LaScS3 (Pnma) was studied in DFT-r2SCAN, where its cell volume (Z = 4) equals 457.6 Å³.

Ba2Sn5Ge (#107) was studied in DFT-r2SCAN, where its unit cell volume equals 521.1 Å³ and its number of formula units Z equals 2.

Within DFT-PBEsol, rock-salt HgS is found to have a cell volume of 163.3 Å³ and a number of formula units Z of 4.

Within DFT-r2SCAN, Ir4SnSb3 (#25) is found to have a unit cell volume (8 atoms) of 155.8 Å³ and a volume per atom of 19.48 Å³.

Cs3RbAu2Bi2 (Pm) was studied in DFT-r2SCAN, where its volume of the conventional unit cell equals 348.5 Å³, its number of formula units Z equals 1 and its volume per atom equals 43.56 Å³.

Within DFT-r2SCAN, Na2BeO2 (#72) is found to have a unit-cell volume of 202.8 Å³ and a number of atoms in the cell of 20.

Within DFT-r2SCAN, Y4Co3Ni (#25) is found to have a unit cell volume (Z = 1) of 165.6 Å³.

Within r2SCAN+SOC, BaSrLa2Zn4Si4 (#12) is found to have a unit-cell volume of 574.6 Å³, a number of atoms in the cell of 24 and a volume per atom of 23.94 Å³.

Within DFT-r2SCAN, Sr2H3I (#164) is found to have a volume of the conventional unit cell of 119.3 Å³ and a number of atoms in the cell of 6.

C2BiSbO6 (#160) was studied in sX-LDA, where its cell volume (hexagonal axes) equals 373.5 Å³, its number of formula units Z equals 3 and its volume per atom equals 12.45 Å³.

WNiGe (#129) was studied in MACE-MPA-0 (machine-learned potential), where its volume of the conventional unit cell equals 80.34 Å³, its number of atoms in the cell equals 6 and its volume per atom equals 13.39 Å³.

Pd3Zn4 (#166) was studied in DFT-r2SCAN, where its cell volume V (hexagonal axes) equals 293.4 Å³ and its number of formula units Z equals 3.

Within DFT-r2SCAN, HoNi4As2 (P42/mnm) is found to have a unit-cell volume (14 atoms) of 192.4 Å³.

Within DFT-r2SCAN, Mg6NiRh5 (#71) is found to have a unit-cell volume of 349.9 Å³ and a number of atoms in the cell of 24.

Within SCAN+rVV10, TaPtSi (P63mc) is found to have a unit cell volume (6 atoms) of 89.82 Å³.

zinc-blende GaN (#216) was studied in r2SCAN+D4, where its cell volume V equals 90.08 Å³, its number of formula units Z equals 4 and its volume per atom equals 11.26 Å³.